Computed values

MACE-MPA-0 (machine-learned potential) predicts that ordered ZnS₀.₅Te₀.₅ in R3m has a unit cell volume (hexagonal axes, 12 atoms) of 296.4 Å³ and a volume per atom of 24.70 Å³. DFT (r2SCAN) gives intermetallic NbTa₄Mo₄ in Imm2 a unit cell volume of 302.6 Å³, a number of formula units Z of 2 and a volume per atom of 16.81 Å³. MACE-MPA-0 (machine-learned potential) gives intermetallic NbMoCu₆ in P4/mmm a unit cell volume (Z = 1) of 106.4 Å³. DFT (r2SCAN) predicts that Ti3GeN2 in P63/mmc has a unit cell volume (12 atoms) of 139.7 Å³. r2SCAN+rVV10 predicts that rubidium zinc iodide (Rb₂ZnI₄) in P2₁/m has a unit cell volume of 596.1 Å³ and a number of atoms in the cell of 14. MACE-MPA-0 (machine-learned potential) gives ordered Ag₂CdSiSe₀.₅S₀.₅Te₃ in P1 a unit cell volume (16 atoms) of 489.5 Å³ and a volume per atom of 30.59 Å³. DFT (r2SCAN) gives strontium tantalum oxide (Sr₃Ta₂O₈) in R3̄m a unit cell volume (hexagonal axes, 39 atoms) of 613.5 Å³. DFT (r2SCAN) gives Al(N3)3 in R-3 a unit cell volume (hexagonal axes, Z = 3) of 606.6 Å³. r2SCAN+rVV10 gives Na₂HgSiTe₄ in I4̄ a unit cell volume (16 atoms) of 551.5 Å³ and a volume per atom of 34.47 Å³. WC predicts that LaZnGa2 in P4/mmm has a unit cell volume (Z = 1) of 84.64 Å³ and a volume per atom of 21.16 Å³. DFT (r2SCAN) predicts that strontium lanthanum oxide (Sr₂LaO₃) in Pnma has a unit cell volume (Z = 4) of 494.4 Å³. DFT (PBEsol) gives barium lead titanium oxide (BaPbTi₂O₆) in Amm2 a unit cell volume of 251.7 Å³ and a number of atoms in the cell of 20. B3LYP gives geikielite (MgTiO₃) in R3̄ a unit cell volume (hexagonal axes, Z = 6) of 312.0 Å³. DFT (r2SCAN) gives Hf3In2Al in P4/mmm a unit cell volume of 122.4 Å³ and a number of formula units Z of 1. hybrid DFT (HSE06) gives titanium silicide (Ti₅Si) in Cmmm a unit cell volume of 192.6 Å³ and a number of atoms in the cell of 12. DFT-LDA gives Sc2Ge2S5 in P-3m1 a unit cell volume (9 atoms) of 174.6 Å³. SCAN gives Li2BeF4 in R-3 a unit cell volume (hexagonal axes) of 1338 Å³ and a number of formula units Z of 18. r2SCAN+D4 gives NH₄Cl₃ in R3m a unit cell volume (hexagonal axes) of 326.9 Å³, a number of atoms in the cell of 24 and a volume per atom of 13.62 Å³. DFT (r2SCAN) predicts that Ti₂ZnN MAX phase has a unit cell volume (8 atoms) of 104.1 Å³ and a volume per atom of 13.01 Å³. DFT (r2SCAN) gives strontium magnesium antimonide (SrMg₂Sb₂) in P3̄m1 a unit cell volume of 151.9 Å³, a number of formula units Z of 1 and a volume per atom of 30.39 Å³. r2SCAN+rVV10 gives intermetallic CsAgZn₁₂Al₂ in P6̄2m a unit cell volume of 291.5 Å³ and a number of atoms in the cell of 16. r2SCAN+D4 predicts that SbSBr₃Cl₆ in R3̄m has a unit cell volume (hexagonal axes) of 1911 Å³, a number of atoms in the cell of 66 and a volume per atom of 28.95 Å³. DFT (PBEsol) gives TlGaTeSe in Amm2 a unit cell volume of 880.0 Å³, a number of formula units Z of 8 and a volume per atom of 27.50 Å³. PET-OMat-S (machine-learned potential) gives ordered Sn₀.₂₅Si₀.₇₅ in Imm2 a unit cell volume of 380.7 Å³, a number of atoms in the cell of 16 and a volume per atom of 23.79 Å³. r2SCAN+rVV10 gives RbGeICl2 in Cm a unit cell volume of 346.9 Å³ and a number of atoms in the cell of 10. DFT (PBEsol) gives NaMgAsO₄ in I4̄ a unit cell volume (14 atoms) of 213.9 Å³. hybrid DFT (HSE06) predicts that Ni3Cu5 in Cmmm has a unit cell volume (Z = 2) of 181.1 Å³. revPBE+D3(BJ) predicts that CaS in P63/mmc has a unit cell volume (4 atoms) of 109.0 Å³. DFT (r2SCAN) gives BaMgPd2Cd2 in P-3m1 a unit cell volume (6 atoms) of 145.2 Å³. SevenNet-l3i5 (machine-learned potential) gives Co3Ni5Al4 in P3m1 a unit cell volume (12 atoms) of 139.3 Å³ and a volume per atom of 11.61 Å³. PET-OMAD-S (machine-learned potential) gives chalcopyrite CuGaTe₂ in I4̄2d a unit cell volume (16 atoms) of 430.8 Å³. DFT (r2SCAN) gives scandium germanide (ScGe) in P2₁/m a unit cell volume of 76.24 Å³ and a number of formula units Z of 2.